According to r²SCAN, K2SnSi in C2/c has a mass density of 2.62 g/cc and a crystal binding energy relative to isolated atoms of 2.62 eV per atom.
At the PBE+D3(BJ) level, TaWS$_{2}$Se$_{2}$ in P3m1 shows a mass density of 8.408 g/cc, a mean nearest-neighbour distance of 2.479 Å, a cell length a of 3.290 Å, a length of lattice vector c of 24.73 Å and an avg. NN distance at the W site (6 neighbors) of 2.486 Å.
At the GGA-PBE level, CsCl-type TbMg shows a mass density of 5.55 g/cc, a signed distance to the hull of all other phases (positive above) of -26 meV per atom and a D(E$_{F}$) of 1.34 per eV per atom.
At the r2SCAN+rVV10 level, Li2ZnS2 in P-4m2 shows a mass density of 2.85 g/cc, a signed distance to the hull of all other phases (positive above) of 104 meV per atom and a crystal binding energy relative to isolated atoms of 3.41 eV per atom.
At the r²SCAN level, orthorhombic yttrium nickelate shows a mass density of 6.18 g/cc and a signed distance to the hull of all other phases (positive above) of -52 meV per atom.
According to r2SCAN+rVV10, Ca$_{2}$CeO$_{2}$F$_{4}$ in P-3m1 has a mass density of 4.57 g/cc, a signed distance to the hull of all other phases (positive above) of 41 meV per atom and a crystal binding energy relative to isolated atoms of 6.08 eV per atom.
According to r²SCAN, Cs8Nb2O9 in P-1 has a mass density of 4.61 g/cc, a signed distance to the hull of all other phases (positive above) of 18 meV per atom and a crystal binding energy relative to isolated atoms of 4.47 eV per atom.
According to r2SCAN+rVV10, TaMoSe$_{4}$ in Pm has a mass density of 7.72 g/cc, a signed distance to the hull of all other phases (positive above) of 13 meV per atom, a crystal binding energy relative to isolated atoms of 5.03 eV per atom and a D(E$_{F}$) of 0.45 per eV per atom.
According to r2SCAN+rVV10, La$_{2}$InGe$_{2}$ in P4/mbm has a mass density of 6.83 g/cc, a signed distance to the hull of all other phases (positive above) of -43 meV per atom, a crystal binding energy relative to isolated atoms of 4.73 eV per atom and a D(E$_{F}$) of 0.46 per eV per atom.
According to r²SCAN, U4PdGa12 in Im-3m has a mass density of 9.84 g/cc, a signed distance to the hull of all other phases (positive above) of -47 meV per atom, a crystal binding energy relative to isolated atoms of 4.01 eV per atom and a D(E$_{F}$) of 0.34 per eV per atom.
According to r2SCAN+D4, GaAlI$_{2}$Br$_{2}$ in Fmm2 has a mass density of 3.76 g/cc and a signed distance to the hull of all other phases (positive above) of 27 meV per atom.
According to r²SCAN, K$_{2}$Bi$_{2}$Ta$_{2}$WO$_{12}$ in Pc (no spin) has a mass density of 8.01 g/cc and a crystal binding energy relative to isolated atoms of 5.75 eV per atom.
At the r²SCAN level, Pb$_{3}$WO$_{6}$ in R-3 shows a mass density of 9.01 g/cc, a signed distance to the hull of all other phases (positive above) of 69 meV per atom and a crystal binding energy relative to isolated atoms of 5.03 eV per atom.
According to GGA-PBEsol, ordered Mg$_{0.25}$Zn$_{0.75}$S in I-42m has a mass density of 3.614 g/cc, a mean nearest-neighbour distance of 2.337 Å, a cell length a of 5.433 Å, a length of lattice vector c of 10.85 Å and an avg. NN distance at the S site (4 neighbors) of 2.353 Å.
At the GGA-PBE level, LuCoO3 perovskite in Pnma shows a mass density of 9.17 g/cc, a signed distance to the hull of all other phases (positive above) of 38 meV per atom and a crystal binding energy relative to isolated atoms of 5.96 eV per atom.
At the r2SCAN+U+rVV10 level, CoSc7I12 in R-3 shows a mass density of 4.87 g/cc and a signed distance to the hull of all other phases (positive above) of -17 meV per atom.
At the r²SCAN level, V2Ru in P-3m1 shows a mass density of 8.44 g/cc, a crystal binding energy relative to isolated atoms of 5.50 eV per atom and a D(E$_{F}$) of 0.52 per eV per atom.
At the r²SCAN level, LiCoAs in P4/nmm shows a mass density of 5.57 g/cc and a D(E$_{F}$) of 0.62 per eV per atom.
According to r2SCAN+D4, Bi$_{2}$PoTe$_{2}$ in R-3m has a mass density of 8.10 g/cc and a signed distance to the hull of all other phases (positive above) of 24 meV per atom.
According to r²SCAN, Ba2 O6 Pa1 Sc1 in Fm-3m has a mass density of 6.85 g/cc, a signed distance to the hull of all other phases (positive above) of -64 meV per atom and a crystal binding energy relative to isolated atoms of 6.80 eV per atom.
According to r²SCAN, Co$_{6}$H in R-3 has a mass density of 8.93 g/cc, a crystal binding energy relative to isolated atoms of 4.34 eV per atom and a D(E$_{F}$) of 0.66 per eV per atom.
As measured, PbMoO4 (I41/a) has a density of 6.815 g/cm³ (wulfenite, calculated from X-ray cell). At the r2SCAN+rVV10 level, wulfenite (PbMoO4) in I41/a shows a mass density of 6.92 g/cc and a crystal binding energy relative to isolated atoms of 5.42 eV per atom.
According to r2SCAN+rVV10, Y$_{2}$GeI$_{2}$ in R-3m has a mass density of 5.14 g/cc, a signed distance to the hull of all other phases (positive above) of -58 meV per atom and a crystal binding energy relative to isolated atoms of 4.57 eV per atom.
According to r²SCAN, La$_{2}$Pd$_{2}$GeAs in P-6m2 has a mass density of 7.74 g/cc, a signed distance to the hull of all other phases (positive above) of 21 meV per atom, a crystal binding energy relative to isolated atoms of 5.00 eV per atom and a D(E$_{F}$) of 0.52 per eV per atom.
According to r²SCAN, MgNiBi in Pnma has a mass density of 8.14 g/cc, a signed distance to the hull of all other phases (positive above) of 111 meV per atom, a crystal binding energy relative to isolated atoms of 2.98 eV per atom and a D(E$_{F}$) of 0.48 per eV per atom.
At the r²SCAN level, Li2ZnO2 in P-3m1 (no spin) shows a mass density of 4.30 g/cc and a crystal binding energy relative to isolated atoms of 3.87 eV per atom.
According to GGA-PBE, Sc$_{3}$Ni$_{3}$As$_{2}$P in P-62m has a mass density of 6.06 g/cc, a signed distance to the hull of all other phases (positive above) of 44 meV per atom, a crystal binding energy relative to isolated atoms of 5.05 eV per atom and a D(E$_{F}$) of 0.37 per eV per atom.
At the r2SCAN+rVV10 level, SrLa2Pb2As4 in P-3m1 shows a mass density of 6.65 g/cc, a signed distance to the hull of all other phases (positive above) of 50 meV per atom, a crystal binding energy relative to isolated atoms of 4.34 eV per atom and a D(E$_{F}$) of 0.01 per eV per atom.
When Ca2CuO3 (Immm) is measured, the density is 4.21 g/cm³ (single crystal, X-ray density). At the r²SCAN level, Ca2CuO3 in Immm shows a mass density of 4.28 g/cc and a crystal binding energy relative to isolated atoms of 5.18 eV per atom.
At the GGA-PBE level, YRh$_{5}$ in P6/mmm shows a mass density of 9.82 g/cc, a signed distance to the hull of all other phases (positive above) of 82 meV per atom, a crystal binding energy relative to isolated atoms of 5.76 eV per atom and a D(E$_{F}$) of 1.32 per eV per atom.
At the r²SCAN level, NaPdSe in P4/nmm shows a mass density of 5.73 g/cc, a crystal binding energy relative to isolated atoms of 3.17 eV per atom and a D(E$_{F}$) of 0.971 per eV per atom.
At the r2SCAN+U level, calcite-type vanadium borate shows a mass density of 4.05 g/cc.